Computed values

BaGa<sub>2</sub>Te<sub>4</sub> (I-4) was studied in HSE06, where its calculated smallest direct band-gap energy E<sub>g</sub>,dir equals 2.38 eV.